DFT results

compound	space group	theory	result
AgGaO2	Pna21	DFT-r2SCAN	elastic constant (C11) 115 GPa; elastic constant (C12) 98.4 GPa; elastic constant (C13) 101 GPa; elastic constant (C22) 183 GPa; elastic constant (C23) 109 GPa; elastic constant (C33) 136 GPa
Ba8Pd3As	R-3m	r²SCAN+rVV10	elastic constant (C11) 28.1 GPa; elastic constant (C12) 12.9 GPa; elastic constant (C13) 8.2 GPa; elastic constant (C33) 17.5 GPa; elastic constant (C44) 4.0 GPa; elastic constant (C14) 1.5 GPa
MgCd3S4	P-43m	r²SCAN+rVV10 and r²SCAN	elastic constant (C11) 74.6 GPa; elastic constant (C12) 56.5 GPa; elastic constant (C44) 25.9 GPa
Sc8Ni3	C2/m	DFT-r2SCAN	elastic constant (C44) 37.5 GPa; elastic constant (C55) 17.8 GPa; elastic constant (C66) 38.6 GPa; elastic constant (C15) -1.8 GPa; elastic constant (C25) -0.3 GPa; elastic constant (C35) -6.1 GPa